{"formula": "LiZrCoSn", "sg": "F-43m", "xc": "r2SCAN shifted to the HSE06 gap", "direct-transition absorption coefficient α(589 nm) [per μm]": 0.00, "theoretical maximum power conversion efficiency of a 0.5 μm thick solar cell from direct absorption [%]": 11.7}